According to r2SCAN+U, Ir2FeSr6O12 in No. 12 has an energy above hull of 0.0 meV/atom, a states at Fermi level of 0.07 per eV per atom, an unenhanced Sommerfeld coefficient of 3.6 mJ/(mol K²), a density of 6.64 g/cm³ and a formation energy with spin-orbit coupling of -2.408 eV/atom. At the DFT-r2SCAN level, CoFe3P4 in No. 6 shows an energy above hull of 2 meV/atom, a cohesive energy of 4.50 eV/atom, a states at Fermi level of 0.19 per eV per atom, an unenhanced Sommerfeld coefficient of 3.52 mJ/(mol K²) and a density of 6.45 g/cm³. At the DFT-r2SCAN level, HfZnAl4 in Cmmm shows an energy above hull of 90 meV/atom, a cohesive energy of 3.90 eV/atom, a states at Fermi level of 0.35 per eV per atom, an unenhanced Sommerfeld coefficient of 4.98 mJ/(mol K²), a density of 5.92 g/cm³ and a formation energy with spin-orbit coupling of -0.203 eV/atom. When PbS (Fm-3m) is measured, the cohesive energy is 574.2 kJ/mol (standard enthalpy of atomisation at 298 K) and the formation enthalpy is -0.5095 eV/atom (single crystal, 298.15 K). When PbS (cubic, Fm-3m) is measured, the density is 7.5 g/cm³. According to DFT-r2SCAN, B2 lead monosulfide (PbS) has an energy above hull of 265 meV/atom, a cohesive energy of 3.29 eV/atom, a states at Fermi level of 0.18 per eV per atom, an unenhanced Sommerfeld coefficient of 0.86 mJ/(mol K²), a density of 8.26 g/cm³ and a formation energy with spin-orbit coupling of -0.288 eV/atom. At the DFT-r2SCAN level, Pt3Hf3Mg2 in No. 193 shows an energy above hull of 0.0 meV/atom, a cohesive energy of 5.90 eV/atom, a states at Fermi level of 0.54 per eV per atom, an unenhanced Sommerfeld coefficient of 10.24 mJ/(mol K²), a density of 13.25 g/cm³ and a formation energy with spin-orbit coupling of -0.952 eV/atom. According to DFT-r2SCAN, Al4Au2Sc3 in No. 12 has an energy above hull of 46 meV/atom, a cohesive energy of 4.38 eV/atom, a states at Fermi level of 0.56 per eV per atom, an unenhanced Sommerfeld coefficient of 11.88 mJ/(mol K²), a density of 6.37 g/cm³ and a formation energy with spin-orbit coupling of -0.700 eV/atom. At the DFT-r2SCAN level, SnRhNb14 in No. 65 shows an energy above hull of 51 meV/atom, a cohesive energy of 6.27 eV/atom, a states at Fermi level of 0.92 per eV per atom, an unenhanced Sommerfeld coefficient of 34.9 mJ/(mol K²), a density of 8.82 g/cm³ and a formation energy with spin-orbit coupling of -0.095 eV/atom. According to DFT-r2SCAN, La2C2F in No. 15 has an energy above hull of 3 meV/atom, a cohesive energy of 6.25 eV/atom, a states at Fermi level of 0.23 per eV per atom, an unenhanced Sommerfeld coefficient of 2.75 mJ/(mol K²) and a density of 5.54 g/cm³. At the DFT-r2SCAN level, NbRu2Zn in P4/mmm shows an energy above hull of 0.0 meV/atom, a cohesive energy of 5.45 eV/atom, a states at Fermi level of 0.42 per eV per atom, an unenhanced Sommerfeld coefficient of 4.00 mJ/(mol K²) and a density of 10.29 g/cm³. According to DFT-r2SCAN, Sn4Ir6La in No. 187 has an energy above hull of 124 meV/atom, a cohesive energy of 5.71 eV/atom, a states at Fermi level of 0.38 per eV per atom, an unenhanced Sommerfeld coefficient of 9.9 mJ/(mol K²), a density of 14.3 g/cm³ and a formation energy with spin-orbit coupling of -0.249 eV/atom. At the r2SCAN+rVV10 level, UMnNaSe4 in No. 74 shows an energy above hull of 73 meV/atom, a cohesive energy of 4.25 eV/atom, a states at Fermi level of 0.40 per eV per atom, an unenhanced Sommerfeld coefficient of 6.58 mJ/(mol K²), a density of 5.85 g/cm³ and a formation energy with spin-orbit coupling of -1.204 eV/atom. In experiments on LaTe2 (P4/nmm), the density is 6.82 g/cm³ (Fe2As structure). According to r2SCAN+rVV10, LaTe2 in P4/nmm has an energy above hull of 0.0 meV/atom, a cohesive energy of 4.72 eV/atom, a states at Fermi level of 0.19 per eV per atom, an unenhanced Sommerfeld coefficient of 1.35 mJ/(mol K²), a density of 6.86 g/cm³ and a formation energy with spin-orbit coupling of -1.632 eV/atom.